DFT-PBE gives In3GaN4 in Cm a unit cell volume (16 atoms) of 238.9 Å³.
SCAN+rVV10 predicts that LiYTe<sub>2</sub> in No. 164 has a unit cell volume (Z = 1) of 113.2 Å³ and a volume per atom of 28.29 Å³.
DFT (r2SCAN) predicts that Na<sub>2</sub>TeF<sub>6</sub> in No. 163 has a unit cell volume of 264.0 Å³ and a number of formula units Z of 2.
r²SCAN+rVV10 predicts that Ra<sub>5</sub>Nb<sub>4</sub>O<sub>15</sub> in No. 164 has a unit cell volume (24 atoms) of 358.1 Å³.
r²SCAN+rVV10 predicts that LaRuPbSi in No. 11 has a unit cell volume (8 atoms) of 177.4 Å³ and a volume per atom of 22.17 Å³.
HSE06+D3 gives Cl in No. 64 a unit cell volume (8 atoms) of 252.2 Å³.
r²SCAN+D3(BJ) predicts that ZrSe<sub>2</sub>Cl<sub>2</sub> in No. 12 has a unit cell volume (Z = 4) of 497.6 Å³.
rev-vdW-DF2 gives RuTaTe<sub>4</sub> in No. 10 a unit cell volume of 157.2 Å³, a number of formula units Z of 1 and a volume per atom of 26.20 Å³.
DFT (r2SCAN) predicts that Au<sub>4</sub>ZrO<sub>4</sub> in No. 1 has a unit cell volume of 1032 Å³ and a number of formula units Z of 8.
DFT (r2SCAN) gives HfTaRe2 in Fm-3m a unit cell volume (Z = 4) of 267.4 Å³.
rev-vdW-DF2 gives Bi<sub>2</sub>As<sub>2</sub>Se<sub>4</sub>TeS in No. 10 a unit cell volume of 531.2 Å³, a number of formula units Z of 2 and a volume per atom of 26.56 Å³.
r²SCAN+D3(BJ) predicts that La<sub>2</sub>CF<sub>2</sub> in No. 166 has a unit cell volume (hexagonal axes) of 275.9 Å³ and a number of atoms in the cell of 15.
vdW-DF predicts that NaMoCl<sub>6</sub> in No. 148 has a unit cell volume (hexagonal axes, 24 atoms) of 618.1 Å³.
DFT (r2SCAN) predicts that InBi in No. 129 (remark: doubtful: it relaxed to a cell whose proportions differ from the given one's by over 8%) has a unit cell volume of 126.7 Å³ and a number of atoms in the cell of 4.
RPBE gives TbInO<sub>3</sub> in No. 185 a unit cell volume of 447.6 Å³, a number of formula units Z of 6 and a volume per atom of 14.92 Å³.
hybrid DFT (HSE06) gives MgBiS2I in C2/m a unit cell volume of 518.7 Å³ and a number of atoms in the cell of 20.
DFT (r2SCAN) gives Os3Ir2Cu in P-6m2 a unit cell volume (6 atoms) of 82.80 Å³.
DFT-PBEsol gives Au4Ag2Bi3 in C2/m a unit cell volume (18 atoms) of 386.2 Å³.
EAM (force field) gives TiW<sub>2</sub> in No. 65 a unit cell volume (12 atoms) of 197.2 Å³ and a volume per atom of 16.43 Å³.
DFT (r2SCAN) predicts that ordered GaAs<sub>0.75</sub>Sb<sub>0.25</sub> in No. 38 has a unit cell volume of 387.8 Å³ and a number of atoms in the cell of 16.
EAM (force field) predicts that W<sub>3</sub>Re in No. 71 has a unit cell volume (8 atoms) of 121.1 Å³.
DFT-PBEsol predicts that La<sub>2</sub>InGaC<sub>2</sub>O<sub>2</sub> in No. 156 has a unit cell volume of 130.3 Å³ and a number of formula units Z of 1.
hybrid DFT (HSE06) gives ordered Ge<sub>0.3</sub>Si<sub>0.7</sub> in No. 44 a unit cell volume of 417.5 Å³, a number of atoms in the cell of 20 and a volume per atom of 20.87 Å³.
DFT (r2SCAN) gives Fe<sub>3</sub>CoB<sub>3</sub> in No. 26 a unit cell volume of 476.6 Å³ and a number of formula units Z of 8.
hybrid DFT (HSE06) gives Sr7PbTi12O32 in Cm a unit cell volume of 1381 Å³ and a number of atoms in the cell of 104.
rigid-ion Morse (force field) predicts that orthorhombic CaGeO<sub>3</sub> perovskite has a unit cell volume (Z = 4) of 209.5 Å³.
rVV10 predicts that Mo3SSe5 in P3m1 has a unit cell volume (Z = 1) of 186.4 Å³.
DFT-PBEsol predicts that NaLi2Tl2Br5 in Cm has a unit cell volume (20 atoms) of 554.0 Å³ and a volume per atom of 27.70 Å³.
SevenNet-0 (machine-learned potential) gives InGa3Al2As6 in P3m1 a unit cell volume (Z = 1) of 295.8 Å³.
DFT (r2SCAN) predicts that HfS in No. 109 has a unit cell volume (8 atoms) of 136.9 Å³.
DFT (r2SCAN) predicts that LiHg2Cd4Ga in I4/mcm has a unit cell volume (32 atoms) of 683.5 Å³ and a volume per atom of 21.36 Å³.
revPBE gives Tl<sub>3</sub>CuNb<sub>2</sub>Se<sub>12</sub> in No. 14 (remark: it relaxed far from the starting structure) a unit cell volume of 2931 Å³, a number of formula units Z of 4 and a volume per atom of 40.71 Å³.